Calculated properties

Calculations on amorphous 81HfO2-19BaO (mol%) with r2SCAN+rVV10 (remark: a learned potential made the glass) yield a dens. of 8.37 g/cm³.

With r2SCAN, we obtain for In3O2 (indium oxide) (R-3m, rhombohedral) a mass per unit volume of 6.94 g/cm³, a cohesive energy of the solid of 3.77 eV/atom and an electronic density of states at the Fermi level N(EF) of 0.18 per eV per atom.

Calculations on ScSn (Cmcm) with r2SCAN yield a mass per unit volume of 5.72 g/cm³, an E_compound − E_competing phases of 35 meV/atom, a cohesive energy of the solid of 4.30 eV/atom and an electronic density of states at the Fermi level N(EF) of 0.57 per eV per atom.

Calculations on Zr2RuO6 (zirconium ruthenium oxide) (P1, triclinic) with r2SCAN yield a mass per unit volume of 6.10 g/cm³ and a cohesive energy of the solid of 6.66 eV/atom.

Calculations on CaCu2SiO4 (I-42m, tetragonal) with r2SCAN yield a mass per unit volume of 4.637 g/cm³, an average distance from each atom to its closest neighbor of 1.837 Å, an a-axis length of 5.060 Å, a unit cell dimension c of 7.253 Å and an average of the 3 shortest interatomic distances from the O site of 1.912 Å.

Calculations on SbTe2 (P-3m1, trigonal) with optB86b-vdW yield a mass per unit volume of 6.58 g/cm³, an E_compound − E_competing phases of 58 meV/atom and an electronic density of states at the Fermi level N(EF) of 0.67 per eV per atom.

With r2SCAN+rVV10, we obtain for amorphous Zr43Ti29Hf15Al13 oxide (remark: a learned potential made the glass) a mass density ρm of 5.516 g/cm³, an elastic modulus (E) of 144.275 GPa, an average cation CN of 6.045, an average bond length of 2.047 Å and a per-atom formation energy of -3.519 eV/atom.

With vdW-DF-cx, we obtain for ordered Sn0.2Ge0.8Te0.8S0.2 (R3m, rhombohedral) a mass per unit volume of 6.06 g/cm³ and an E_compound − E_competing phases of 20 meV/atom.

Calculations on Sr2MgAlN3 (strontium magnesium aluminum nitride) (P21/c, monoclinic) with r2SCAN yield a mass per unit volume of 4.28 g/cm³, an E_compound − E_competing phases of 18 meV/atom and a cohesive energy of the solid of 4.40 eV/atom.

Calculations on TiGeRuO6 (Cmm2, orthorhombic) with r2SCAN yield a mass per unit volume of 5.80 g/cm³, an E_compound − E_competing phases of 20 meV/atom, a cohesive energy of the solid of 5.64 eV/atom and an electronic density of states at the Fermi level N(EF) of 0.12 per eV per atom.

Calculations on intermetallic CoNiRu4 (P4/mmm, tetragonal) with r2SCAN yield a mass per unit volume of 11.53 g/cm³, an average distance from each atom to its closest neighbor of 2.587 Å, an a-axis length of 2.626 Å, a unit cell dimension c of 10.90 Å and an average of the 12 shortest interatomic distances from the Ru site of 2.611 Å.

With r2SCAN, we obtain for NaInS2 (R-3m) a mass per unit volume of 4.01 g/cm³, an E_compound − E_competing phases of -72 meV/atom and a cohesive energy of the solid of 3.45 eV/atom.

With r2SCAN, we obtain for Gd2IrO5 (gadolinium iridium oxide) (P21, monoclinic) a mass per unit volume of 9.63 g/cm³, an E_compound − E_competing phases of 89 meV/atom and a cohesive energy of the solid of 6.29 eV/atom.

Calculations on KUS3 (Pnma) with r2SCAN yield a mass per unit volume of 4.49 g/cm³, an E_compound − E_competing phases of 30 meV/atom and a cohesive energy of the solid of 4.65 eV/atom.

Calculations on Fe3AlSi2 (iron aluminum silicide) (P6/mmm, hexagonal) with r2SCAN yield a mass per unit volume of 5.15 g/cm³, a cohesive energy of the solid of 4.69 eV/atom and an electronic density of states at the Fermi level N(EF) of 0.277 per eV per atom.

With r2SCAN+rVV10, we obtain for amorphous 51SiO2-49CaO (mol%) (remark: a learned potential made the glass) a dens. of 2.83 g/cm³.

Calculations on orthorhombic perovskite LaVO3 with r2SCAN+U yield a mass per unit volume of 6.50 g/cm³.

Calculations on FeTiWO6 (iron titanium tungsten oxide) (P42nm, tetragonal) with r2SCAN+U yield a mass per unit volume of 6.46 g/cm³.

Calculations on CuGaZrSe3 (copper gallium zirconium selenide) (Cmcm, orthorhombic) with r2SCAN yield a mass per unit volume of 5.78 g/cm³.

Calculations on amorphous Al54Hf25La21 oxide with r2SCAN+rVV10 (remark: a learned potential made the glass) yield a mass density ρm of 5.772 g/cm³, an elastic modulus (E) of 127.133 GPa, an average cation CN of 5.616, an average bond length of 2.096 Å and a per-atom formation energy of -3.485 eV/atom.

Calculations on tetradymite (Bi2Te2S) (R-3m) with r2SCAN+rVV10 yield a mass per unit volume of 7.34 g/cm³, an E_compound − E_competing phases of -11 meV/atom and a cohesive energy of the solid of 2.98 eV/atom. In the lab, Bi2Te2S (R-3m) shows a density of 7.3 g/cm³ (tetradymite, natural mineral).

With PBEsol, we obtain for V3PdN (vanadium palladium nitride) (Pm-3m, cubic) a mass per unit volume of 7.708 g/cm³, an average distance from each atom to its closest neighbor of 2.106 Å, an a-axis length of 3.890 Å and an average of the 12 shortest interatomic distances from the Pd site of 2.751 Å.

With r2SCAN+rVV10, we obtain for Ba3MgCdAs2Se2 (R3m, rhombohedral) a mass per unit volume of 5.11 g/cm³, an E_compound − E_competing phases of 7 meV/atom and a cohesive energy of the solid of 3.98 eV/atom.

Calculations on ordered Sc3Te0.5Se1.5 (P21/m, monoclinic) with r2SCAN yield a mass per unit volume of 4.71 g/cm³, an E_compound − E_competing phases of 89 meV/atom, a cohesive energy of the solid of 4.69 eV/atom and an electronic density of states at the Fermi level N(EF) of 0.47 per eV per atom.

With r2SCAN+U, we obtain for a randomly mixed alloy of Ni0.625Cu0.375WO4 (P2/c, monoclinic) a mass per unit volume of 7.92 g/cm³ and a relative volume of mixing ΔV_mix/V_Vegard of -1.0 %.

With r2SCAN, we obtain for CuIn2GeO6 (Pna21) a mass per unit volume of 6.24 g/cm³, an E_compound − E_competing phases of 169 meV/atom and a cohesive energy of the solid of 4.42 eV/atom.

Calculations on Li2CrTi3N6 (lithium chromium titanium nitride) (Pm, monoclinic) with r2SCAN yield a mass per unit volume of 3.75 g/cm³, an E_compound − E_competing phases of 72 meV/atom and a cohesive energy of the solid of 5.45 eV/atom.

With r2SCAN, we obtain for K2Cd3Te4 (Ibam) a mass per unit volume of 4.73 g/cm³, an E_compound − E_competing phases of 19 meV/atom and a cohesive energy of the solid of 2.37 eV/atom. Experiment gives K2Cd3Te4 (orthorhombic) a density of 4.93 g/cm³ (193 K, calculated from X-ray cell).

With PBEsol, we obtain for CdTeO4 (Pmn21, orthorhombic) a mass per unit volume of 5.736 g/cm³, an average distance from each atom to its closest neighbor of 1.904 Å, an a-axis length of 6.480 Å, a b-axis lattice constant of 5.222 Å, a unit cell dimension c of 5.202 Å and an average of the 4 shortest interatomic distances from the Te site of 1.843 Å.

Calculations on CaTb3Y12N16 (calcium terbium yttrium nitride) (P4/mmm, tetragonal) with r2SCAN yield a mass per unit volume of 6.30 g/cm³, an E_compound − E_competing phases of 69 meV/atom and an electronic density of states at the Fermi level N(EF) of 0.15 per eV per atom.

Calculations on intermetallic TiAg4 (I4/m, tetragonal) with r2SCAN yield a mass per unit volume of 9.36 g/cm³, an E_compound − E_competing phases of 72 meV/atom, a cohesive energy of the solid of 3.18 eV/atom and an electronic density of states at the Fermi level N(EF) of 0.30 per eV per atom.

Calculations on Cu2HgSnS4 (copper mercury tin sulfide) (I-42m, tetragonal) with r2SCAN yield a mass per unit volume of 5.59 g/cm³, an E_compound − E_competing phases of 6 meV/atom, a cohesive energy of the solid of 3.30 eV/atom and an electronic density of states at the Fermi level N(EF) of 0.00 per eV per atom. When it is measured, the density is 5.646 g/cm³ (stannite, 300 K, X-ray).